Computed values

In4Al2PSb5 (No. 156), at the lattice parameters of In4Al2PAs5
functional: hybrid DFT (HSE06)
calculated bandgap: 0.29 eV

(11-20)-oriented Sc2C surface (No. 166), thickness t = 13.2 Å
functional: DFT (PBEsol)
calculated bandgap: 0.00 eV

KAcCuO3 (C2/m)
functional: hybrid DFT (HSE06)
calculated bandgap: 3.16 eV

FeI2 (No. 164)
functional: B3LYP
remark: it relaxed far from the starting structure
calculated bandgap: 3.12 eV

MoBr6 (No. 162)
functional: HISS
calculated bandgap: 0.98 eV

ordered CuGa2AsSe0.5S1.5 (No. 5)
functional: hybrid DFT (HSE06)
calculated bandgap: 1.09 eV

wurtzite InSb
functional: hybrid DFT (HSE06)
remark: doubtful: the gap is so narrow that the bands may be crossed or inverted
calculated bandgap: 0.11 eV
lab value: InSb (sphalerite, F-43m): band gap 0.18 eV (at Γ)

BaLaHfTaO4N2 (Cmc21)
functional: r2SCAN+rVV10
calculated bandgap: 2.06 eV